ZnC4N6 (Pnma, No. 62) by DFT-HSE06 -> electronic permittivity 2.68, refractive index 1.64, birefringence 0.285, reflectance below the gap 0.058, electronic polarisability 14.1 Å³ per formula unit; vs expt.: Zn(N(CN)2)2 (phase not stated): refractive index 1.702 (single crystal, at 589 nm, greatest principal value)
Mn2Rh4GaGe (R-3m, No. 166) by DFT-r2SCAN -> magnetisation 0.98 T, spin polarisation at Fermi level 48 %